| Formula | Symmetry | Case | Functional | Remark | Result |
|---|---|---|---|---|---|
| Ta7B4C4 | Immm, orthorhombic | - | DFT (r2SCAN) | - | volume per atom 10.8 Å³/atom |
| Cs2USb2S6 | C2/m, monoclinic | - | r2SCAN+rVV10 | - | electric field gradient Vzz at Cs -2.84 ×10²¹ V/m²; quadrupole asymmetry parameter for cesium 0.44; absolute value of the nuclear quadrupole coupling constant of cesium 0.235 MHz; Cs NQR frequency ν_NQR (highest line) 0.049 MHz; electric field gradient Vzz at U -1.75 ×10²¹ V/m²; quadrupole asymmetry parameter for uranium 0.91 |
| Sc3NiPd2Sn3 | P-62m, hexagonal | - | DFT (r2SCAN) | - | spectral reflectance R(λ) at 450 nm 48 %; spectral reflectance R(λ) at 550 nm 51 %; spectral reflectance R(λ) at 633 nm 50 %; spectral reflectance R(λ) at 650 nm 50 % |
| BiInSbO6 | P42nm, tetragonal | - | DFT (r2SCAN) | - | small-sphere absorption in water over the 400–700 nm range 6.2 μm²/μm³; small-sphere absorption in water over the 700–1350 nm range 9.4 μm²/μm³ |
| MnSnOCl2 | Cmcm, orthorhombic | - | r2SCAN+U+rVV10 | - | electric field gradient Vzz at Mn -1.05 ×10²¹ V/m²; quadrupole asymmetry parameter for manganese 0.09; absolute value of the nuclear quadrupole coupling constant of manganese 8.37 MHz; Mn NQR frequency ν_NQR (highest line) 2.51 MHz; electric field gradient Vzz at Sn 17.3 ×10²¹ V/m²; quadrupole asymmetry parameter for tin 0.81 |
| Co3Pt | I4/mmm | - | hybrid DFT (HSE06) | - | calculated electronic band gap 0.00 eV |
| Cu2SO4 | C2/c | at 300 K | DFT (r2SCAN) | - | median heat-carrier speed 1.8 km/s |
| AgReBr6 | R-3, rhombohedral | - | DFT (r2SCAN) | - | Curie temperature (Tc) 282 K; MFA critical temperature Tc 350 K; TCW 350 K; magnon bandwidth 119 meV |
| RbLiUBr6 | P-31c, trigonal | - | r2SCAN+U | - | absolute local spin moment on U including SOC 1.85 μB; net spin moment with SOC 1.90 μB per formula unit |
| Au2(SeO3)2(SeO4) | Cmc21, orthorhombic | Cd_Au, μi fixed by the host's decomposition phases | r2SCAN+rVV10 with HSE06 band edges | further charges may be stable | formation energy with the Fermi level at midgap 1.92 eV |
| Sr3P14 | P21/c, monoclinic | mobile electrons | r2SCAN + spin-orbit coupling | - | Seebeck coefficient at 300 K and a carrier concentration of 1e+18 cm⁻³ -650 uV/K; Seebeck coefficient at 300 K and a carrier concentration of 1e+19 cm⁻³ -452 uV/K; Seebeck coefficient at 300 K and a carrier concentration of 1e+20 cm⁻³ -256 uV/K; Seebeck coefficient at 300 K and a carrier concentration of 1e+21 cm⁻³ -79 uV/K |
| Ca2RuPt3Si4 | P-4m2, tetragonal | - | DFT (r2SCAN) | - | partial DOS of Ca 3d states at EF per eV and Ca atom 0.39; partial DOS of Ru 4d states at EF per eV and Ru atom 0.50; partial DOS of Pt 5d states at EF per eV and Pt atom 0.21; partial DOS of Si 3p states at EF per eV and Si atom 0.36 |